DFT results

| compound | space group | theory | 5d-projected local density of states at the Fermi level per eV per tantalum atom | 3p-projected local density of states at the Fermi level per eV per silicon atom | 2p-projected local density of states at the Fermi level per eV per nitrogen atom |
|---|---|---|---|---|---|
| Ta₅Si₃N | P6₃/mcm, no. 193 | DFT (r2SCAN) | 0.49 | 0.067 | 0.082 |